Pt2ScZn3 (P6/mmm) (biaxially strained by +0.5% in the (0001) plane) was studied in HISS, where its calculated band gap equals 0.00 eV. S2Se2SnV (P-3m1) (biaxially strained by -2% in the (0001) plane) was studied in DFT-LDA, where its calculated band gap equals 0.00 eV.